Q: What does r2SCAN+rVV10 give for Rb₂Ac₂HfS₆ in C2/m?
A: The hole eff. mass (2° from a) is 2.7 m_e, the hole mass along the b-axis is 3.4 m_e and the hole mass 2° off the ab-plane normal is 9.5 m_e.

Task: estimate the r2SCAN+rVV10 result for ordered ZrSe₀.₅S₁.₅ in C2/m.
Answer: hole mass along the b-axis 0.48 m_e, hole eff. mass (16° from a) 0.75 m_e and hole mass 16° off the ab-plane normal 0.89 m_e

Task: estimate the r2SCAN+rVV10 result for CsKMoSe₄ in P2₁/m.
Answer: hole mass along the b-axis 0.53 m_e, hole eff. mass (3° from a) 0.98 m_e and hole mass 3° off the ab-plane normal 31 m_e

Q: What does r2SCAN give for K₃Ge(OH)S₃·H₂O in P1̄?
A: The effective mass of holes in a direction inclined at 10° to [011] is 4.2 m_e and the effective mass of holes in a direction inclined at 26° to [011̄] is 7.4 m_e.

Q: What does r2SCAN give for K₃Tl₂AcO₆ in C2/m?
A: The hole mass along the b-axis is 2.3 m_e, the hole mass 5° off the c-axis is 3.4 m_e and the effective mass of holes at 5° to the bc-plane normal is 16 m_e.

Q: What does r2SCAN+rVV10 give for Sb(TeO3)Cl in Pnma?
A: The hole effective mass along the a axis is 1.1 m_e, the c-axis hole effective mass is 2.4 m_e and the hole mass along the b-axis is 14 m_e.

Task: estimate the r2SCAN result for BaHfWN4 in P21/m.
Answer: hole mass along the b-axis 0.57 m_e, effective mass of holes in a direction inclined at 15° to [101̄] 8.2 m_e and [101] hole mass 45 m_e

Q: What does r2SCAN+rVV10 give for C11H12AgBrN2 in P-1?
A: The hole effective mass along the a axis is 0.60 m_e and the hole effective mass at 20° from the b axis is 7.8 m_e.